First-principles data

PBEsol predicts that Cu2Pt4Rh3 (P-3m1) has a mean atomic volume of 13.8 A^3/atom.
DD-r2SCANH with spin-orbit coupling gives Ge2C (P42/ncm) an excess of the smallest direct bandgap over the fundamental bandgap at the DD-r2SCANH level of 0.00 eV.
r²SCAN predicts that SnLiBr3 (R3c) (remark: without LO-TO splitting) has a highest-frequency Γ mode without LO–TO splitting of 253 cm^-1.
HSE06@PBE predicts that W2Se3Te (P3m1) has a theoretical largest Eg near the Fermi energy of 1.296 eV and a theoretical electronic gap between occupied and empty levels of 1.296 eV.